Computed values

Compound	Space group	Functional	Result
Dy2Te5O13	P-1	r²SCAN+rVV10	modulus of rigidity (G) 33.5 GPa; tensile modulus 81.5 GPa; transverse contraction ratio 0.22; density ρ 6.47 g/cc; hydrostatic bulk modulus 46.3 GPa; elastic anisotropy (universal index) 0.90
KZn4ScO6	R-3m, #166	r²SCAN	modulus of rigidity (G) 54 GPa; tensile modulus 143 GPa
ScRh3Ga2	Cmmm, #65	r²SCAN	modulus of rigidity (G) 74.5 GPa; tensile modulus 198 GPa; transverse contraction ratio 0.33; density ρ 9.49 g/cc; hydrostatic bulk modulus 188 GPa; elastic anisotropy (universal index) 0.56
NbFe4In	F-43m	r²SCAN	modulus of rigidity (G) 86.6 GPa; tensile modulus 219 GPa; transverse contraction ratio 0.26; density ρ 8.55 g/cc; hydrostatic bulk modulus 154 GPa; elastic anisotropy (universal index) 0.19
Y3ScS4	Cmmm, #65	r²SCAN	modulus of rigidity (G) 50.1 GPa; tensile modulus 129 GPa; transverse contraction ratio 0.29; density ρ 4.50 g/cc; hydrostatic bulk modulus 101 GPa; elastic anisotropy (universal index) 2.4
LaMgZnGe2	I-4m2, #119	r²SCAN	modulus of rigidity (G) 36.4 GPa; tensile modulus 93.3 GPa; transverse contraction ratio 0.28; density ρ 5.91 g/cc; hydrostatic bulk modulus 70.5 GPa; elastic anisotropy (universal index) 0.29
HgSc2S4	Fd-3m	r²SCAN	modulus of rigidity (G) 25.7 GPa; tensile modulus 69.2 GPa; transverse contraction ratio 0.35; density ρ 4.42 g/cc; hydrostatic bulk modulus 75.7 GPa; elastic anisotropy (universal index) 0.89
Y3Ir2PtIn3	P-62m, #189	r²SCAN	modulus of rigidity (G) 35.6 GPa; tensile modulus 96.9 GPa; transverse contraction ratio 0.36; density ρ 10.3 g/cc; hydrostatic bulk modulus 117 GPa; elastic anisotropy (universal index) 0.64